First-principles data

[r²SCAN+rVV10] La3Pd3Te4 (No. 220): mean Bader basin volume (La) = 22.0 Å³, mean Bader basin volume (Pd) = 20.6 Å³, mean Bader basin volume (Te) = 31.2 Å³
[r2SCAN] Cl2F5K3Zn2 (No. 139): mean Bader basin volume (K) = 17.9 Å³, mean Bader basin volume (Zn) = 8.9 Å³, mean Bader basin volume (Cl) = 30.5 Å³, mean Bader basin volume (F) = 13.7 Å³